Compound & Symmetry & System & Theory & Remark & Result \\
\hline
VCrMgO4 & Imma & - & r²SCAN+U & - & maximum local magnetic moment 2.43 Bohr magnetons; ferromagnetic stabilization energy relative to the lowest competing magnetic order -31 meV per magnetic atom \\
Pb2HfCaO6 & F-43m & - & AM05 & - & theoretical Eg 2.6 eV \\
Ta3Si & P42/n & - & r²SCAN & - & Si-site Vzz 1.85 ×10²¹ V/m²; ηQ(Si) 0.36 \\
chalcopyrite AgInS2 & I-42d & S vacancy & DD-RSH-CAM & further charges may be stable & transition level ε(2+/0) measured from the VBM 0.92 eV; transition level ε(2+/0) measured down from the CBM 1.13 eV \\
c-indium oxide & - & defect pair of a gallium substitutional on indium and an oxygen self-interstitial (Ga_In–O_i) & r²SCAN & - & transition level ε(2+/+) measured from the VBM -0.24 eV; transition level ε(+/0) measured from the VBM 0.41 eV \\
Cu3Ga2YO6 & C2/m & - & r²SCAN & - & formation energy referenced to the R-3m phases of YCuO2 and GaCuO2 55.64 meV/atom \\
C12H14Br2CuN2 & P2_1/c & - & r²SCAN+rVV10 & - & magnetic moment per atom 0.0 μB/atom \\
niobium arsenide & I4_1md & under +5.4% shear between [100] and [001] & rev-vdW-DF2 & - & lowest zone-center optical phonon frequency (negative if imaginary) 144.5 cm-1 \\